{"compound": "NaCl-type AgCl", "method": "GGA-PBEsol", "unit-cell volume [Å³]": 161.4, "number of formula units Z": 4, "volume per atom [Å³]": 20.17}
{"compound": "Ga₃AlP₄", "space_group": "R3m", "method": "MACE-MPA-0+D3(BJ) (machine-learned potential)", "unit-cell volume (hexagonal axes) [Å³]": 485.4, "number of atoms in the cell": 24}
{"compound": "LiAg₂NbSe₄", "space_group": "P4̄2m", "method": "HSE", "unit-cell volume (8 atoms) [Å³]": 244.9}
{"compound": "Ce2Cu2O2TeSe", "space_group": "P4mm", "method": "r²SCAN", "unit-cell volume (Z = 1) [Å³]": 150.8, "volume per atom [Å³]": 18.85}
{"compound": "Zr2Ge3", "space_group": "Immm", "method": "r²SCAN", "unit-cell volume (Z = 2) [Å³]": 188.0}
{"compound": "Sc₃Al", "space_group": "Pm3̄m", "method": "HSEsol", "unit-cell volume (4 atoms) [Å³]": 85.62}
{"compound": "Ga₃Al₂N₂Sb₃", "space_group": "R3m", "method": "HSE12s", "unit-cell volume (hexagonal axes, 30 atoms) [Å³]": 636.8, "volume per atom [Å³]": 21.23}
{"compound": "KNbH2Cl8", "space_group": "P-1", "method": "r2SCAN+rVV10", "unit-cell volume [Å³]": 287.4, "number of formula units Z": 1}
{"compound": "Cs₄NaAu₅", "space_group": "Amm2", "method": "r²SCAN", "unit-cell volume [Å³]": 722.6, "number of formula units Z": 2, "volume per atom [Å³]": 36.13}
{"compound": "BaSrO2", "space_group": "R-3m", "method": "MACE-MPA-0 (machine-learned potential)", "unit-cell volume (hexagonal axes) [Å³]": 345.8, "number of atoms in the cell": 12}
{"compound": "Fe₂NiPd", "space_group": "Cmmm", "method": "GGA-PBEsol", "unit-cell volume [Å³]": 96.48, "number of atoms in the cell": 8}
{"compound": "AgGaTeS", "space_group": "I2₁2₁2₁", "method": "DFT-LDA", "unit-cell volume (16 atoms) [Å³]": 391.1}